Simulation summary

Task: estimate the PBE result for Ga4BAs2Sb3 [R3m, #160].
Answer: cell volume (hexagonal axes) 754.3 Å³ and number of atoms in the cell 30

Q: What does PBEsol give for calcium hexaboride (CaB6) [Pm-3m, #221]?
A: The cell volume is 70.41 Å³, the number of atoms in the cell is 7 and the volume per atom is 10.06 Å³.

Q: What does PBE+D3(BJ) give for Re2WMoTe8 [Pm, #6]?
A: The cell volume is 293.2 Å³ and the number of formula units Z is 1.

Task: estimate the PBEsol result for BeCu2SnSe2S2 [C2, #5].
Answer: cell volume 311.5 Å³ and number of atoms in the cell 16

Q: What does PBE give for Mn2AlP2 [Cmmm]?
A: The cell volume is 158.9 Å³ and the number of formula units Z is 2.

Task: estimate the HSE06 result for hexagonal barium titanate.
Answer: cell volume (30 atoms) 392.4 Å³

Task: estimate the MACE-MPA-0 (machine-learned potential) result for BiInS3 [R-3, #148].
Answer: cell volume (hexagonal axes) 756.1 Å³, number of atoms in the cell 30 and volume per atom 25.20 Å³

Q: What does PBEsol give for VPbO2 [R-3m, #166]?
A: The cell volume (hexagonal axes) is 170.8 Å³ and the number of atoms in the cell is 12.